| formula | symmetry | method | result |
|---|---|---|---|
| Ga₆N₂P₃As | P3m1, trigonal | DFT-HSE06 | cell volume V 211.5 Å³; number of formula units Z 1 |
| K₂ClF₆ | C2/m, monoclinic | DFT-r2SCAN | cell volume V (Z = 2) 269.5 Å³ |